Calculated properties

formula & space group & method & unit cell volume [Å³] & number of atoms in the cell \\
\hline
RbBe2F5 & #5 & r2SCAN meta-GGA & 239.7 & 16 \\